Simulation summary

[r²SCAN+rVV10] SiSO₄ [P2₁, #4]: volume of the unit cell (Z = 8) = 755.0 Å³
[GFN1-xTB (tight binding)] rock-salt TiC: unit cell volume (8 atoms) = 78.38 Å³
[r²SCAN] PrBi₇ intermetallic [P4/nmm, #129]: unit cell volume (16 atoms) = 561.9 Å³, volume per atom = 35.12 Å³
[r²SCAN] niobium beryllium boride (Nb₃Be₂B₄) [C2/m, #12]: unit cell volume = 175.3 Å³, number of atoms in the cell = 18
[HSE] lithium copper oxide (Li₅CuO₄) [C2/m, #12]: volume of the unit cell = 186.7 Å³, number of formula units Z = 2
[MACE-MPA-0 (machine-learned potential)] calcium cobalt copper oxide (Ca₂CoCu₂O₅) [Cmmm, #65]: cell volume V = 245.9 Å³, number of atoms in the cell = 20, volume per atom = 12.30 Å³
[r²SCAN] potassium hafnium fluoride (K₂HfF₆) [Fm3̄m, #225]: unit cell volume (36 atoms) = 613.1 Å³, volume per atom = 17.03 Å³
[r²SCAN] potassium iron selenide (K₂FeSe₂) [Ibam, #72]: cell volume V (Z = 4) = 579.5 Å³, volume per atom = 28.98 Å³